DFT results

r2SCAN+rVV10 gives cubic NiAl(110) on a tetragonal BaO2(001) substrate a shortest distance across the interface of 1.71 angstrom and a dipole-induced potential shift at the interface of 0.29 eV.

r2SCAN+rVV10 predicts that Sr2GaSiP (P2_1/m) (calculated at 600 K) has a third- to second-order force ratio F_3/F_2 in percent at classical thermal displacements of 28, a percentage contribution of four-phonon processes to the scattering of heat-carrying phonons of 16 and a percentage contribution of tunneling to thermal conductivity of 9.

r2SCAN meta-GGA gives Ti6IrN (P-1) a principal EFG component V_zz at the N site of -1.48 ×10²¹ V/m², an EFG asymmetry (N) of 0.56, a modulus of the nitrogen nuclear quadrupole coupling e²Qq/h of 0.730 MHz and a maximum nitrogen nuclear quadrupole resonance (NQR) frequency of 0.650 MHz.

r2SCAN with HSE06 band edges gives the As vacancy in Cd2Si2AsP3 (C2) a (+2/+3) CTL above the VBM of 0.18 eV, a (+2/+3) CTL below the CBM of 1.73 eV, a (+1/+2) CTL above the VBM of 0.22 eV, a (+1/+2) CTL below the CBM of 1.69 eV, a (0/+1) CTL above the VBM of 0.68 eV and a (0/+1) CTL below the CBM of 1.23 eV.

HSE06 hybrid DFT predicts that the (100) surface of Ge3Si (P21/m) (13.7 Å film, hydrogen-capped) has a calculated minimum direct energy gap of 1.298 eV and a surface formation energy with respect to the bulk and H2 molecules of 0.263 J/m2.

r2SCAN meta-GGA predicts that the (211) surface of LaRu4Sb12 (Im-3) (ending in Ru (out of LaRu2) over Sb) has an E_vac − E_F of 4.49 eV.

Boltzmann equation in PET-MAD, on a structure that the potential relaxed and DFT didn't gives Ba2Sc2GeS6 (P-1) (temperature: 300) an isotropic average of the lattice thermal conductivity κ_l at 300 K from MLP-based BTE calculations of 0.98 W/m-K, a lattice thermal conductivity along the most conductive direction at 300 K from the Boltzmann transport equation with a machine-learned potential of 1.44 W/m-K, a lowest principal lattice thermal conductivity (LTC) at 300 K from a phonon BTE calculation with a machine learning potential (MLP) of 0.61 W/m-K, a ratio of largest to smallest principal lattice thermal conductivity at 300 K from the phonon Boltzmann equation with a machine-learnt potential of 2.36, a directionally averaged lattice thermal conductivity κ_L of the isotopically pure crystal at 300 K from the phonon BTE with an ML potential of 0.98 W/m-K and a phonon ⟨Γ/ω⟩ at 300 K (MLIP, BTE) of 4.90 %.

r2SCAN meta-GGA predicts that Y2MnSi (Amm2) has a density of states at the Fermi level of 0.73 per eV per atom.

r2SCAN+rVV10 predicts that P21/c Pd7Se2(10-1) on Cmcm YGe(001) has a work per unit area to separate the interface into two free surfaces of 3.08 J/m2, a shortest distance across the interface of 2.41 angstrom and a contact potential difference Φ(film) − Φ(substrate) of 1.78 eV.

r2SCAN meta-GGA gives interstitial H in Ac2InAlO6 (R-3) a binding energy (BE) of one additional H atom of -3.05 eV, a volume occupied by a single inserted H atom of 4.8 Å3 and a net cell magnetic moment change ΔM for one added H atom of 1 Bohr magnetons.

r2SCAN meta-GGA gives Ta3Cr2 (I4/mmm) an average volume per atom of 15.3 Å³ per atom.

r2SCAN+rVV10 with HSE06 band edges gives cubic GaP(100) grown on tetragonal AlInAs2(001) [zincblende (100)] an E_c(film) - E_c(substrate) of 0.79 eV.

AM05 predicts that Ni3Si (Pm-3m) has an enthalpy of formation of -0.56 eV per atom. Experimentally, it has a formation enthalpy of -149 kJ/mol (298 K).

r2SCAN meta-GGA predicts that Sc2GeSb (Cmcm) has a DOS at E_F with SOC of 0.33 per eV per atom.

r2SCAN+rVV10 predicts that C10H10N2O3 (P-1) has a compression modulus of 22 GPa.

r2SCAN meta-GGA predicts that the (010) surface of YAlO3 (Cmcm) (outermost layer 2 Al, subsurface 2 O) has a Δz of surface Al (positive away from the slab center) of -0.80 angstrom.

r2SCAN+U gives alpha-VO(TeO3) an O a-axis RMS displacement at 298 K of 0.093 angstrom, a u_rms(O) along b at 298 K of 0.094 angstrom and a √⟨u_c²⟩ of O at 298 K of 0.088 angstrom.

r2SCAN meta-GGA gives YRuPd2Ga4 (R-3m) a real part of the dielectric constant at a wavelength of 633 nm of 1.6 and an ε″(633 nm) of 18.

r2SCAN meta-GGA gives La2SiO4 (Cmcm) a calculated direct band gap of 1.01 eV.

r2SCAN+DMFT at 600 K with a fixed double counting, paramagnetic predicts that Mn3AlC (Pm-3m) has a DMFT bandgap E_g in the PM phase of 0.0 eV, a largest unscreened (instantaneous) local moment along one axis within DMFT of 2.48 Bohr magnetons and a largest long-time local moment (z component, paramagnetic DMFT) of 1.64 Bohr magnetons.

DFT (PBEsol) predicts that TaW2Ge6 (C222) has a frequency of the lowest Γ-point optical mode (negative values denote imaginary frequencies) of 103.3 cm⁻¹, an electron-phonon coupling strength λ of 0.450 and a conduction-electron mean free path at 300 K of 4.566 nm.

r2SCAN meta-GGA gives TaNb2O5 (R-3m) a mass density of 7.49 g/cm3, an energy relative to competing phases of 373 meV per atom, an E_coh of 6.73 eV per atom and a D(E_F) of 0.28 per eV per atom.

r2SCAN meta-GGA gives Sc2Zr3Ni2 (C2/m) a modulus of the nickel nuclear quadrupole coupling e²Qq/h of 24.2 MHz and a maximum nickel nuclear quadrupole resonance (NQR) frequency of 12.5 MHz.

r2SCAN+rVV10 predicts that W2Mo2Se3Te5 (P3m1) (remark: doubtful: two programs disagree under rev-vdW-DF2) has a harmonic average of the effective mass of holes over crystal directions of 1.773 mₑ.